HfTiRh₆In₄ intermetallic (space group Amm2), -1% equibiaxial strain in (001)
functional: r²SCAN
largest Rh–ligand distance in the first coordination shell: 3.386 Å
lattice strain Δd/d_0 of the (001) planes: 1.114 %